First-principles data

formula	space group	functional	cell volume V (Z = 2) [Å³]
zirconium molybdenum selenide (ZrMo2Se8)	C2/m	r²SCAN+D3(BJ)	559.9